First-principles data

Formula; Space group; System; Theory; Formation energy [eV per atom]
TaZrSe3Te; P3m1; -; rev-vdW-DF2; -0.88
YAl3C3; R3m; -; r²SCAN+rVV10; -0.42
Ca3Cu2FeN4; P-4m2; -; PBEsol; -0.56
Mg2Ir2Si; C2/c; no spin; r2SCAN; -0.63